We ran r2SCAN+rVV10 on CaYAgSe$_{3}$ (P2$_{1}$/m, #11) and found that its formation energy relative to the convex hull is 36 meV atom⁻¹, its cohesive energy is 4.67 eV/atom and its ρ is 5.35 g/cm³.

When Ca2MgRuO6 (P21/c) (at 600 K) is calculated with r2SCAN meta-GGA, the median mean free path of heat carriers is 13 nm, the median v$_{g}$ of heat-carrying phonons is 3.7 km s⁻¹ and the κ-weighted median phonon relaxation time is 3.3 ps.

We ran r2SCAN+U on Mg14ZnNiO16 (Pmmm) and found that its centroid of the Mg-projected phonon DOS is 349 cm^-1, its centroid of the Zn-projected phonon DOS is 188 cm^-1, its centroid of the Ni-projected phonon DOS is 232 cm^-1 and its centroid of the O-projected phonon DOS is 444 cm^-1.

When a (101) slab of Mg$_{7}$Zr (I4/mmm, #139) (terminated by a half layer of Mg, with Mg, Mg, Mg and Zr beneath) is calculated with r2SCAN meta-GGA, the surface energy σ is 1.07 J/m^2.

We ran optB86b-vdW on Ti$_{2}$GaC MAX phase (P6$_{3}$/mmc, #194) and found that its density of electronic states g(E) within roughly 0.4 eV on either side of the Fermi level is 0.399 states/eV per atom.

We ran r2SCAN meta-GGA on a dilute As solute in Sc5Si3 (P63/mcm) (remark: it replaces Si) and found that its solution enthalpy at the solid solubility limit is -0.11 eV and its volume change of the host lattice is -0.8 Å³ per solute atom.

We ran r2SCAN meta-GGA on Y$_{6}$CuS$_{5}$ (C2/m, #12) and found that its optical absorption per unit volume of a small spherical particle in water between 400 and 700 nm is 38 μm²/μm³ and its optical absorption per unit volume of a small spherical particle in water between 700 and 1350 nm is 6.5 μm²/μm³.

When RuPoBr$_{6}$ (P$\bar{3}$1c, #163) is calculated with HSE06+D3, the formation energy per atom is -0.44 eV/atom.

We ran r2SCAN meta-GGA on Ca$_{3}$La$_{2}$Ir$_{3}$O$_{14}$ (C2/m, #12) and found that its mean Ca Bader volume is 11.6 Å3, its mean La Bader volume is 18.0 Å3, its mean Ir Bader volume is 11.4 Å3 and its mean O Bader volume is 13.3 Å3.

We ran r2SCAN meta-GGA on EuPtCd (Pnma) and found that its average QTAIM charge of Eu is 1.34 e, its average QTAIM charge of Pt is -1.42 e and its average QTAIM charge of Cd is 0.09 e.

We ran r2SCAN+U on UAm3O7 (Cmcm) and found that its mean U Bader volume is 15.9 Å3, its mean Am Bader volume is 17.9 Å3 and its mean O Bader volume is 13.8 Å3.

When V$_{2}$Rh$_{3}$Pd (Cmmm, #65) is calculated with r2SCAN meta-GGA, the EFG tensor eigenvalue V$_{zz}$ for V is -0.39 ×10²¹ V/m², the V quadrupolar asymmetry parameter η$_{Q}$ is 0.45, the size of the V NMR quadrupolar coupling C$_{Q}$ is 0.493 MHz, the highest ν$_{NQR}$(V) is 0.103 MHz, the EFG tensor eigenvalue V$_{zz}$ for Pd is 3.10 ×10²¹ V/m² and the Pd quadrupolar asymmetry parameter η$_{Q}$ is 0.86.